Simulation summary

Calculations on Nd2CuO4-type La2PdO4 with DFT (r2SCAN) yield a unit-cell volume of 207.9 Å³ and a number of atoms in the cell of 14.
Calculations on BaCrSe3 in P2_1/c, No. 14 with r2SCAN+rVV10 yield a unit-cell volume of 551.6 Å³ and a number of atoms in the cell of 20.
With DFT (r2SCAN), we obtain for Mg2Zn3Se4Te in R3m, No. 160 a unit-cell volume (hexagonal axes) of 761.7 Å³ and a number of atoms in the cell of 30.
Calculations on SrMg2Au2In in P-3m1 with DFT (r2SCAN) yield a unit-cell volume (Z = 1) of 140.6 Å³.
With DFT (LDA), we obtain for Mg2HgZn2Te5 in R3m, No. 160 a unit-cell volume (hexagonal axes, 30 atoms) of 936.8 Å³ and a volume per atom of 31.23 Å³.
With r2SCAN+rVV10, we obtain for HfMoS2Te2 in P3m1, No. 156 a unit-cell volume of 142.3 Å³ and a number of formula units Z of 1.
Calculations on RuZr in R-3m, No. 166 with SCAN+rVV10 yield a unit-cell volume (hexagonal axes, Z = 3) of 102.7 Å³.
With DFT (r2SCAN), we obtain for SrAgScTeO6 in Pc, No. 7 a unit-cell volume of 250.6 Å³ and a number of formula units Z of 2.
Calculations on SnSi7 in P-43m, No. 215 with GFN1-xTB (tight binding) yield a unit-cell volume of 183.7 Å³ and a number of formula units Z of 1.
With DFT-PBE, we obtain for SnNi2P2 in Cmcm, No. 63 a unit-cell volume (Z = 4) of 335.0 Å³ and a volume per atom of 16.75 Å³.
With RPBE, we obtain for Au4Cd in R-3m, No. 166 a unit-cell volume (hexagonal axes, 15 atoms) of 289.0 Å³.
Calculations on Mo3Ni2 in C2/m, No. 12 with hybrid DFT (HSE06) yield a unit-cell volume (10 atoms) of 132.9 Å³.
Calculations on DyCo4Al8 in I4/mmm with DFT-PBE yield a unit-cell volume of 371.3 Å³ and a number of formula units Z of 2.
Calculations on BeTiB in P-6m2, No. 187 with DFT-PBE yield a unit-cell volume of 29.29 Å³ and a number of formula units Z of 1.
With r2SCAN+rVV10, we obtain for Hf2Zr2B2Cl3 in P-3m1, No. 164 a unit-cell volume of 162.3 Å³ and a number of formula units Z of 1.
Calculations on V3O7 in I2_12_12_1, No. 24 with r2SCAN+U yield a unit-cell volume of 672.8 Å³ and a number of formula units Z of 4.